Calculated properties

Compound & Space group & System & Functional & Remark & E_f [eV] \\
\hline
Ti5Ru8Al3 & P2/m & neutral Ti vacancy (next to 8 Ru), 32-atom cell, from the pure elements & PBEsol & - & 5.20 \\
tetragonal BaCu4FeLa4O13 & P4/m, No. 83 & neutral vacant oxygen site (next to 2 Fe), 46-atom cell, μi = μi(pure element) & r²SCAN & - & 3.32 \\
tetragonal ordered CaPd2Ge1.5Si0.5 & P-4m2, No. 115 & neutral vacant palladium site (site 3 of 3), 30-atom cell, μi = μi(pure element) & HSE06 & doubtful: it includes the strain energy of another functional's geometry & 1.69 \\
tetragonal MgSnTe4Tl2 & I-42m, No. 121 & neutral vacant tin site, 32-atom cell, μi = μi(pure element) & WC & doubtful: it includes the strain energy of another functional's geometry & 2.25 \\